First-principles data

CaMn4Se8 in R-3m by DFT (r2SCAN) → plasma frequency 1.58 eV, rms Fermi velocity 2.08 ×10⁵ m/s, resistivity times mean free path 46.5 ×10⁻¹⁶ Ω m², lowest plasma frequency 1.18 eV, highest plasma frequency 1.75 eV, resistivity times mean free path along best axis 40.0 ×10⁻¹⁶ Ω m²
YCu2Ga3 in C2/m by DFT (r2SCAN) → plasma frequency 4.54 eV, rms Fermi velocity 7.05 ×10⁵ m/s, resistivity times mean free path 18.1 ×10⁻¹⁶ Ω m², lowest plasma frequency 3.56 eV, highest plasma frequency 5.61 eV, resistivity times mean free path along best axis 12.3 ×10⁻¹⁶ Ω m²
Al2NpPd5 in I4/mmm, no. 139 by DFT (r2SCAN) → plasma frequency 3.45 eV, rms Fermi velocity 5.05 ×10⁵ m/s, resistivity times mean free path 23.0 ×10⁻¹⁶ Ω m², lowest plasma frequency 2.62 eV, highest plasma frequency 3.79 eV, resistivity times mean free path along best axis 18.8 ×10⁻¹⁶ Ω m²
K4NaO12U3 in Im-3m, no. 229 by DFT (r2SCAN) → plasma frequency 0.52 eV, rms Fermi velocity 0.47 ×10⁵ m/s, resistivity times mean free path 102 ×10⁻¹⁶ Ω m², spin polarisation of current -100 %
VCo2Al3 in P4/mmm by DFT (r2SCAN) → plasma frequency 2.81 eV, rms Fermi velocity 3.43 ×10⁵ m/s, resistivity times mean free path 22.3 ×10⁻¹⁶ Ω m², lowest plasma frequency 1.99 eV, highest plasma frequency 3.14 eV, resistivity times mean free path along best axis 18.5 ×10⁻¹⁶ Ω m²
titanium monoboride (TiB) in Pnma, no. 62 by DFT (r2SCAN) → plasma frequency 4.45 eV, rms Fermi velocity 4.19 ×10⁵ m/s, resistivity times mean free path 10.6 ×10⁻¹⁶ Ω m², lowest plasma frequency 3.32 eV, highest plasma frequency 5.95 eV, resistivity times mean free path along best axis 5.94 ×10⁻¹⁶ Ω m²
La3Pt2Si4 in C2/m, no. 12 by DFT (r2SCAN) → plasma frequency 2.70 eV, rms Fermi velocity 3.77 ×10⁵ m/s, resistivity times mean free path 27.5 ×10⁻¹⁶ Ω m², lowest plasma frequency 2.04 eV, highest plasma frequency 3.16 eV, resistivity times mean free path along best axis 21.3 ×10⁻¹⁶ Ω m²
CuIn5PtSr in Imm2, no. 44 by DFT (r2SCAN) → plasma frequency 4.57 eV, rms Fermi velocity 8.00 ×10⁵ m/s, resistivity times mean free path 20.0 ×10⁻¹⁶ Ω m², lowest plasma frequency 4.31 eV, highest plasma frequency 5.06 eV, resistivity times mean free path along best axis 16.3 ×10⁻¹⁶ Ω m²